Task: estimate the r2SCAN result for rhombohedral Rb2NiPu3O12 (R-3m).
Answer: effective density of valence states at 300 K 3.7e+19 per cm³, distance to the next valence band of its spin 0.49 eV and distance to the valence top of the other spin 0.37 eV

Task: estimate the r2SCAN result for cubic Ba2SrSO6 (Fm-3m).
Answer: formation energy -2.37 eV per atom

Task: estimate the r²SCAN+rVV10 result for Fm-3m PbSe(110) on Fm-3m Rb2S(110).
Answer: work of separation 0.54 J/m², shortest distance across 2.80 Å and interface dipole 1.94 eV

Q: What does HSE06 give for triclinic LiPdH2F8 (P-1)?
A: The sizes of the largest moments within atomic spheres (Pd) is 0.41 μB and the sizes of the largest moments within atomic spheres (F) is 0.17 μB.